At the DFT (LDA) level, Ba2Sr2P2O in I4/mmm shows a volume of the conventional unit cell of 373.6 Å³, a number of formula units Z of 2 and a volume per atom of 26.69 Å³.
At the r²SCAN+rVV10 level, Ba4Mo9S22 in P-1 shows a unit-cell volume of 1492 Å³ and a number of formula units Z of 2.